First-principles data

Ge$_{3}$Si$_{5}$ in #156
functional: PET-OMAD-S (machine-learned potential)
cell volume V: 167.0 Å³
number of formula units Z: 1

GaNi$_{2}$S$_{4}$ in #227
functional: MACE-MPA-0 (machine-learned potential)
conventional cell volume: 951.2 Å³
number of formula units Z: 8

AlKO$_{2}$ in #61
functional: HSE06 hybrid DFT
conventional cell volume (64 atoms): 920.3 Å³

Rb₄KBaMg₈Ga₈(NO)F₄₈·2H₂O in #1
functional: r2SCAN meta-GGA
volume of the conventional unit cell (Z = 1): 1078 Å³
volume per atom: 13.82 Å³

NiAs-type AsCo
functional: DFT-LDA
unit-cell volume: 51.90 Å³
number of atoms in the cell: 4

L12 CrPt$_{3}$ in #221
functional: DFT-LDA
unit cell volume: 56.30 Å³
number of formula units Z: 1

GaAsS4 in P21/c
functional: r²SCAN+rVV10
cell volume (Z = 4): 580.1 Å³

MoSi$_{2}$V in #47
functional: GGA-PBEsol
unit cell volume: 53.64 Å³
number of atoms in the cell: 4

In$_{9}$Mg$_{2}$Sn in #123
functional: r2SCAN meta-GGA
unit-cell volume: 301.1 Å³
number of formula units Z: 1

H$_{9}$K$_{2}$Re in #189
functional: r²SCAN+D3
unit cell volume: 418.0 Å³
number of atoms in the cell: 36
volume per atom: 11.61 Å³

CdMn$_{3}$Te$_{6}$Zn$_{2}$ in #149
functional: SevenNet-l3i5 (machine-learned potential)
remark: not the ground state
cell volume (Z = 1): 299.3 Å³

CaFeLaO$_{6}$V in #7
functional: r2SCAN meta-GGA
conventional cell volume (Z = 2): 229.0 Å³

Mg2Cu in Fddd
functional: BEEF-vdW
volume of the unit cell (48 atoms): 893.3 Å³
volume per atom: 18.61 Å³

InAlN2 in P3m1
functional: revTPSS
unit cell volume: 104.7 Å³
number of formula units Z: 2

BeKS$_{3}$Ti in #63
functional: r2SCAN meta-GGA
cell volume (Z = 4): 485.5 Å³
volume per atom: 20.23 Å³

Al$_{2}$AsB$_{2}$N$_{2}$Sb in #8
functional: MS0
unit cell volume: 214.6 Å³
number of atoms in the cell: 16
volume per atom: 13.42 Å³

RhNiCuAl3 in Amm2
functional: MACE-MPA-0 (machine-learned potential)
conventional cell volume (12 atoms): 159.6 Å³

Cd$_{3}$SSe$_{2}$ in #12
functional: r2SCAN meta-GGA
volume of the unit cell (Z = 4): 531.0 Å³

C$_{9}$Pr$_{7}$V$_{4}$ in #12
functional: GGA-PBE
cell volume V (Z = 2): 722.4 Å³
volume per atom: 18.06 Å³

InLiO in P4/mmm
functional: GGA-PBE
unit cell volume (Z = 1): 41.52 Å³

AuBrCuI in #156
functional: r2SCAN meta-GGA
unit cell volume (4 atoms): 112.2 Å³
volume per atom: 28.05 Å³

GeO$_{4}$Ti in #113
functional: r2SCAN meta-GGA
unit cell volume: 118.9 Å³
number of formula units Z: 2
volume per atom: 9.911 Å³

NiPtRu$_{2}$ in #187
functional: GGA-PBEsol
unit cell volume: 52.63 Å³
number of atoms in the cell: 4

BInNSb in #25
functional: rev-vdW-DF2
volume of the unit cell (Z = 2): 150.6 Å³
volume per atom: 18.82 Å³

Sc2In3 in P4/m
functional: r²SCAN+D3(BJ)
conventional cell volume: 221.4 Å³
number of formula units Z: 2
volume per atom: 22.14 Å³

AuCs$_{5}$O$_{2}$Te in #123
functional: SevenNet-l3i5 (machine-learned potential)
unit-cell volume (Z = 1): 364.3 Å³
volume per atom: 40.48 Å³

Zr4NiCo in I422
functional: PET-OMat-S (machine-learned potential)
cell volume V: 221.2 Å³
number of atoms in the cell: 12
volume per atom: 18.43 Å³

Ba$_{2}$O$_{6}$TiZr in #123
functional: r²SCANh
unit cell volume: 137.4 Å³
number of formula units Z: 1

Pb$_{2}$SeTe in #47
functional: rev-vdW-DF2
conventional cell volume: 382.4 Å³
number of atoms in the cell: 12
volume per atom: 31.86 Å³

Au
functional: rSCAN
volume of the conventional unit cell: 70.13 Å³
number of atoms in the cell: 4

HgMgS$_{2}$ in #26
functional: SevenNet-l3i5 (machine-learned potential)
unit-cell volume: 200.4 Å³
number of atoms in the cell: 8
volume per atom: 25.05 Å³

HgMoS$_{2}$ in #160
functional: r²SCAN+rVV10
unit cell volume (hexagonal axes): 241.2 Å³
number of atoms in the cell: 12